DFT results

crystal; space group; functional; result
LaMgIn2; Cmcm; DFT-r2SCAN; "energy above hull 30 meV/atom; cohesive energy 3.12 eV/atom; states at Fermi level 0.52 per eV per atom; unenhanced Sommerfeld coefficient 4.92 mJ/(mol K²); density 6.04 g/cm³"
NdPd2As2; I4/mmm; DFT-r2SCAN; "energy above hull 37 meV/atom; states at Fermi level 0.28 per eV per atom; unenhanced Sommerfeld coefficient 3.30 mJ/(mol K²); density 8.82 g/cm³"
TiNiSi-type YbPdSn; -; DFT-r2SCAN; "energy above hull 0.0 meV/atom; cohesive energy 4.02 eV/atom; states at Fermi level 0.91 per eV per atom; unenhanced Sommerfeld coefficient 6.42 mJ/(mol K²); density 10.01 g/cm³; formation energy with spin-orbit coupling -0.906 eV/atom"
TiPd5In2; I4/mmm; DFT-r2SCAN; "energy above hull 56 meV/atom; cohesive energy 4.31 eV/atom; states at Fermi level 0.26 per eV per atom; unenhanced Sommerfeld coefficient 4.88 mJ/(mol K²); density 10.46 g/cm³"
FeRh3Ir4; C2/m; DFT-r2SCAN; "energy above hull 26 meV/atom; cohesive energy 6.24 eV/atom; states at Fermi level 0.98 per eV per atom; unenhanced Sommerfeld coefficient 18.48 mJ/(mol K²); density 16.99 g/cm³; formation energy with spin-orbit coupling -0.062 eV/atom"
IrPd4In5; P4/mmm; DFT-r2SCAN; "energy above hull 31 meV/atom; cohesive energy 4.03 eV/atom; states at Fermi level 0.31 per eV per atom; unenhanced Sommerfeld coefficient 7.3 mJ/(mol K²); density 11.45 g/cm³; formation energy with spin-orbit coupling -0.469 eV/atom"
LiUSnS4; Imma; r2SCAN+rVV10; "energy above hull 88 meV/atom; cohesive energy 4.56 eV/atom; states at Fermi level 0.23 per eV per atom; unenhanced Sommerfeld coefficient 3.71 mJ/(mol K²); density 4.71 g/cm³; formation energy with spin-orbit coupling -1.218 eV/atom"
CoAlGe; Pnma; DFT-r2SCAN; "energy above hull 133 meV/atom; cohesive energy 4.29 eV/atom; states at Fermi level 0.52 per eV per atom; unenhanced Sommerfeld coefficient 3.66 mJ/(mol K²); density 6.18 g/cm³"
Sc2ZrInO; P4/mmm; DFT-r2SCAN; "energy above hull 78 meV/atom; cohesive energy 5.29 eV/atom; states at Fermi level 0.65 per eV per atom; unenhanced Sommerfeld coefficient 7.65 mJ/(mol K²); density 5.85 g/cm³"
SrFe3Ge2; P63/mmc; DFT-r2SCAN; "energy above hull 61 meV/atom; cohesive energy 4.16 eV/atom; states at Fermi level 0.55 per eV per atom; unenhanced Sommerfeld coefficient 7.74 mJ/(mol K²); density 6.26 g/cm³"
TaPt6Zn; P4/mmm; DFT-r2SCAN; "energy above hull 0.0 meV/atom; cohesive energy 6.08 eV/atom; states at Fermi level 0.49 per eV per atom; unenhanced Sommerfeld coefficient 9.28 mJ/(mol K²); density 19.36 g/cm³; formation energy with spin-orbit coupling -0.618 eV/atom"
SrIn2Al2; I4/mmm; DFT-r2SCAN; "energy above hull 51 meV/atom; cohesive energy 3.08 eV/atom; states at Fermi level 0.18 per eV per atom; unenhanced Sommerfeld coefficient 2.20 mJ/(mol K²); density 4.84 g/cm³"